* Ca2Mn2Si4O11(OH)4·2H2O in C2: r2SCAN+U and HSE06 (remark: signs depend on the cell's orientation) piezoelectric strain coefficient (d34) 3.3 pC/N, piezoelectric strain coefficient (d36) -1.3 pC/N
* InGeF7 in P2_1: r²SCAN (remark: signs depend on the cell's orientation) piezoelectric strain coefficient (d14) 2.0 pC/N, piezoelectric strain coefficient (d16) -3.7 pC/N, piezoelectric strain coefficient (d21) 0.5 pC/N, piezoelectric strain coefficient (d22) -0.1 pC/N, piezoelectric strain coefficient (d23) 0.7 pC/N, piezoelectric strain coefficient (d25) -0.8 pC/N
* V3Mo(PO4)6 in P1: r2SCAN+U and HSE06 (remark: signs depend on the cell's orientation) piezoelectric strain coefficient (d21) 0.7 pC/N, piezoelectric strain coefficient (d22) 0.1 pC/N, piezoelectric strain coefficient (d23) -0.1 pC/N, piezoelectric strain coefficient (d24) -1.1 pC/N, piezoelectric strain coefficient (d25) -1.5 pC/N, piezoelectric strain coefficient (d26) -0.8 pC/N
* CoV5O12 in P1: r2SCAN+U and HSE06 (remark: signs depend on the cell's orientation) piezoelectric strain coefficient (d11) -0.3 pC/N, piezoelectric strain coefficient (d12) -1.4 pC/N, piezoelectric strain coefficient (d13) 1.0 pC/N, piezoelectric strain coefficient (d14) 0.3 pC/N, piezoelectric strain coefficient (d15) -1.7 pC/N, piezoelectric strain coefficient (d16) 0.1 pC/N
* KH4C2PO6 in P2_1: r²SCAN (remark: signs depend on the cell's orientation) piezoelectric strain coefficient (d14) 2.4 pC/N, piezoelectric strain coefficient (d16) -0.3 pC/N, piezoelectric strain coefficient (d21) -5.3 pC/N, piezoelectric strain coefficient (d22) 13.8 pC/N, piezoelectric strain coefficient (d23) -0.4 pC/N, piezoelectric strain coefficient (d25) 5.2 pC/N
* ordered ZnSe0.5S0.5 in P-4m2: r²SCAN (remark: signs depend on the cell's orientation) piezoelectric strain coefficient (d15) 1.3 pC/N, piezoelectric strain coefficient (d31) 0.6 pC/N
* Na3Y(CO3)3 in Ama2: r²SCAN (remark: signs depend on the cell's orientation) piezoelectric strain coefficient (d15) -3.5 pC/N, piezoelectric strain coefficient (d24) -8.1 pC/N, piezoelectric strain coefficient (d31) -1.5 pC/N, piezoelectric strain coefficient (d32) -2.7 pC/N, piezoelectric strain coefficient (d33) 3.3 pC/N
* Mg2ScWO6 in P1: r2SCAN+U and HSE06 (remark: signs depend on the cell's orientation) piezoelectric strain coefficient (d11) 0.6 pC/N, piezoelectric strain coefficient (d12) 0.5 pC/N, piezoelectric strain coefficient (d13) 0.5 pC/N, piezoelectric strain coefficient (d14) -1.5 pC/N, piezoelectric strain coefficient (d15) 8.0 pC/N, piezoelectric strain coefficient (d16) -5.9 pC/N